DFT results

compound & symmetry & case & functional & result \\
\hline
BaIn$_2$ & Imma & - & r2SCAN & lowest zone-center optical phonon frequency (negative if imaginary) 61.51 cm-1 \\
Cu$_4$Zn$_2$Sn$_2$Se$_7$S & P1 & P = 4.5 GPa & r2SCAN & lowest zone-center optical phonon frequency (negative if imaginary) 35.27 cm-1 \\
KLiCu$_2$Br$_4$ & I222 & - & PET-OMAD-S (machine-learned potential) & lowest zone-center optical phonon frequency (negative if imaginary) 22.26 cm-1 \\
Pd6AuZn2 & Fmmm & - & MACE-MPA-0 (machine-learned potential) & lowest zone-center optical phonon frequency (negative if imaginary) 70.74 cm-1 \\
Cs$_2$TeF$_4$Cl$_2$ & I4/mmm & - & PBEsol & lowest zone-center optical phonon frequency (negative if imaginary) 17.11 cm-1; average ε$_∞$ 2.407; long-wavelength refractive index n$_∞$ averaged over polarisation directions 1.552; n$_e$ − n$_o$ 0.151 \\
LiRh2Ga & Fm-3m & - & PBEsol & lowest zone-center optical phonon frequency (negative if imaginary) 158.1 cm-1 \\
SnGe$_5$ & P3m1 & P = 1.5 GPa & PBEsol & lowest zone-center optical phonon frequency (negative if imaginary) 42.51 cm-1 \\
RbSrCaO$_6$I & R3 & - & PBEsol & lowest zone-center optical phonon frequency (negative if imaginary) 80.99 cm-1; average ε$_∞$ 3.272; long-wavelength refractive index n$_∞$ averaged over polarisation directions 1.809 \\
CdSnN$_2$ & I$\bar{4}$2d & fixed CdGeN$_2$ cell & PET-MAD-S 1.6 (machine-learned potential) & lowest zone-center optical phonon frequency (negative if imaginary) 93.80 cm-1 \\
Cd$_2$HfO$_4$ & C2/m & - & optB88-vdW & lowest zone-center optical phonon frequency (negative if imaginary) 53.96 cm-1 \\
Mg3CdTeS3 & R3m & +1% uniaxial strain along [11-20], other dimensions held & r2SCAN & lowest zone-center optical phonon frequency (negative if imaginary) 65.27 cm-1; average ε$_∞$ 4.547; long-wavelength refractive index n$_∞$ averaged over polarisation directions 2.132 \\
B3AlP3As & Amm2 & at 4.5 GPa & PBEsol & lowest zone-center optical phonon frequency (negative if imaginary) 28.31 cm-1 \\
MgSc$_2$Ta & Cmmm & - & HSE06 & lowest zone-center optical phonon frequency (negative if imaginary) 94.23 cm-1 \\
Ba$_3$Mg$_2$As$_4$ & C2/m & P = 1.5 GPa & PET-OMAD-S+D3(BJ) (machine-learned potential) & lowest zone-center optical phonon frequency (negative if imaginary) 75.12 cm-1 \\
YCoAl$_2$ & Cmcm & - & HISS & lowest zone-center optical phonon frequency (negative if imaginary) 117.0 cm-1 \\
VIr$_2$Zn & P4/mmm & P = 8 GPa & r2SCAN & lowest zone-center optical phonon frequency (negative if imaginary) 93.93 cm-1 \\